Mg<sub>2</sub>RuO<sub>4</sub> (space group P4<sub>1</sub>22, tetragonal) by r²SCAN and PBEsol+U => effective e<sub>33</sub> along the optimum direction 0.00 C/m2, longitudinal d<sub>max</sub> 0.0 pC/N, largest shear piezoelectric strain coefficient 0.3 pC/N, abs(d<sub>h</sub>) 0.0 pC/N, piezoelectric voltage constant g<sub>33</sub> maximized over crystal orientation 0.0 mV m/N, max. coupling kt² 0.0 %
In3ZrF7 (space group P1) by r²SCAN+rVV10 and r²SCAN => effective e<sub>33</sub> along the optimum direction 1.20 C/m2, abs(d<sub>h</sub>) 27.8 pC/N, piezoelectric voltage constant g<sub>33</sub> maximized over crystal orientation 127 mV m/N, max. coupling kt² 10.4 %, maximum e<sub>31</sub>,f of a clamped film 1.24 C/m2, largest energy harvesting figure of merit e<sub>31</sub>,f²/ε 4.7 GPa
BaMg3(CO3)4 (space group R32) by r²SCAN => effective e<sub>33</sub> along the optimum direction 0.37 C/m2, longitudinal d<sub>max</sub> 4.8 pC/N, largest shear piezoelectric strain coefficient 11.4 pC/N, abs(d<sub>h</sub>) 0.0 pC/N, piezoelectric voltage constant g<sub>33</sub> maximized over crystal orientation 63.3 mV m/N, max. coupling kt² 1.0 %
Ag2HgGeS4 (space group Pc) by r²SCAN => effective e<sub>33</sub> along the optimum direction 0.49 C/m2, longitudinal d<sub>max</sub> 12.3 pC/N, largest shear piezoelectric strain coefficient 20.8 pC/N, abs(d<sub>h</sub>) 2.3 pC/N, piezoelectric voltage constant g<sub>33</sub> maximized over crystal orientation 97.9 mV m/N, max. coupling kt² 2.2 %
BaCu2SnSe4 (space group Ama2) by r²SCAN+rVV10 and r²SCAN => effective e<sub>33</sub> along the optimum direction 0.17 C/m2, longitudinal d<sub>max</sub> 3.5 pC/N, largest shear piezoelectric strain coefficient 9.9 pC/N, abs(d<sub>h</sub>) 3.7 pC/N, piezoelectric voltage constant g<sub>33</sub> maximized over crystal orientation 32.4 mV m/N, max. coupling kt² 0.4 %
MnPtHfO<sub>6</sub> (space group P4<sub>2</sub>nm, tetragonal) by r²SCAN+U and HSE06 => effective e<sub>33</sub> along the optimum direction 0.58 C/m2, longitudinal d<sub>max</sub> 2.0 pC/N, largest shear piezoelectric strain coefficient 2.5 pC/N, abs(d<sub>h</sub>) 0.4 pC/N, piezoelectric voltage constant g<sub>33</sub> maximized over crystal orientation 13.1 mV m/N, max. coupling kt² 0.5 %
γ-InSe (space group R3m, rhombohedral) by r²SCAN+rVV10 and r²SCAN => effective e<sub>33</sub> along the optimum direction 0.05 C/m2, longitudinal d<sub>max</sub> 1.7 pC/N, largest shear piezoelectric strain coefficient 4.1 pC/N, abs(d<sub>h</sub>) 0.4 pC/N, piezoelectric voltage constant g<sub>33</sub> maximized over crystal orientation 20.0 mV m/N, max. coupling kt² 0.1 %
Sr<sub>14</sub>Sn<sub>3</sub>As<sub>12</sub> (space group R3, rhombohedral) by r²SCAN+rVV10 and r²SCAN => effective e<sub>33</sub> along the optimum direction 0.52 C/m2, longitudinal d<sub>max</sub> 10.2 pC/N, largest shear piezoelectric strain coefficient 10.7 pC/N, abs(d<sub>h</sub>) 5.5 pC/N, piezoelectric voltage constant g<sub>33</sub> maximized over crystal orientation 54.2 mV m/N, max. coupling kt² 2.3 %
KH<sub>2</sub>PO<sub>3</sub>S (space group Cm, monoclinic) by r²SCAN => effective e<sub>33</sub> along the optimum direction 0.53 C/m2, longitudinal d<sub>max</sub> 11.2 pC/N, largest shear piezoelectric strain coefficient 21.0 pC/N, abs(d<sub>h</sub>) 9.8 pC/N, piezoelectric voltage constant g<sub>33</sub> maximized over crystal orientation 182 mV m/N, max. coupling kt² 7.6 %
Co<sub>3</sub>MnS<sub>4</sub> (space group P-43m, cubic) by r²SCAN+U and HSE06 => effective e<sub>33</sub> along the optimum direction 0.27 C/m2, longitudinal d<sub>max</sub> 5.9 pC/N, largest shear piezoelectric strain coefficient 10.3 pC/N, abs(d<sub>h</sub>) 0.0 pC/N, piezoelectric voltage constant g<sub>33</sub> maximized over crystal orientation 83.7 mV m/N, max. coupling kt² 1.5 %
CuMg<sub>2</sub>AlSe<sub>4</sub> (space group I-42m, tetragonal) by r²SCAN => effective e<sub>33</sub> along the optimum direction 0.20 C/m2, longitudinal d<sub>max</sub> 3.4 pC/N, largest shear piezoelectric strain coefficient 7.2 pC/N, abs(d<sub>h</sub>) 0.0 pC/N, piezoelectric voltage constant g<sub>33</sub> maximized over crystal orientation 49.8 mV m/N, max. coupling kt² 0.6 %
BaFe2O(BO3)2 (space group R32) by r²SCAN+U and HSE06 => effective e<sub>33</sub> along the optimum direction 0.29 C/m2, longitudinal d<sub>max</sub> 4.6 pC/N, largest shear piezoelectric strain coefficient 20.6 pC/N, abs(d<sub>h</sub>) 0.0 pC/N, piezoelectric voltage constant g<sub>33</sub> maximized over crystal orientation 70.0 mV m/N, k²_max (thickness-shear mode) 4.1 %
Cd4TeSe3 (space group R3m) by r²SCAN+rVV10 and r²SCAN => effective e<sub>33</sub> along the optimum direction 0.24 C/m2, longitudinal d<sub>max</sub> 5.2 pC/N, largest shear piezoelectric strain coefficient 8.4 pC/N, abs(d<sub>h</sub>) 0.5 pC/N, piezoelectric voltage constant g<sub>33</sub> maximized over crystal orientation 56.3 mV m/N, max. coupling kt² 0.8 %
KYSiS<sub>4</sub> (space group P2<sub>1</sub>, monoclinic) by r²SCAN => effective e<sub>33</sub> along the optimum direction 0.27 C/m2, longitudinal d<sub>max</sub> 4.1 pC/N, largest shear piezoelectric strain coefficient 8.1 pC/N, abs(d<sub>h</sub>) 1.4 pC/N, piezoelectric voltage constant g<sub>33</sub> maximized over crystal orientation 57.2 mV m/N, max. coupling kt² 1.1 %
ordered CdSnSb<sub>0.5</sub>P<sub>1.5</sub> (space group C2, monoclinic) by r²SCAN+rVV10 and r²SCAN => effective e<sub>33</sub> along the optimum direction 0.06 C/m2, longitudinal d<sub>max</sub> 1.1 pC/N, largest shear piezoelectric strain coefficient 2.5 pC/N, abs(d<sub>h</sub>) 0.2 pC/N, piezoelectric voltage constant g<sub>33</sub> maximized over crystal orientation 8.0 mV m/N, max. coupling kt² 0.0 %